- Sr2Ca2Sb2S [I4/mmm]: PET-OMAD-S (machine-learned potential) formation energy per atom -1.4 eV per atom